DFT results

La(BF$_4$)$_3$ (P6$_3$/m) by DFT (r2SCAN) → highest longitudinal-optic (LO) polar mode frequency 1312 cm-1
CaGeS$_2$ (Pmc2$_1$) by DFT (r2SCAN) → highest longitudinal-optic (LO) polar mode frequency 370 cm-1
Zr2Ni2InBi (I-42d) by DFT (r2SCAN) → highest longitudinal-optic (LO) polar mode frequency 244 cm-1
PbSb2O6-type manganese antimonate by r2SCAN+U and HSE06 → highest longitudinal-optic (LO) polar mode frequency 709 cm-1